Simulation summary

tetragonal Zr2MnRh(110) surface (#123), 9.0 Å thin film by DFT-r2SCAN => spin polarization near EF -13.35 %, maximum atom-resolved spin moment 3.588 μ_B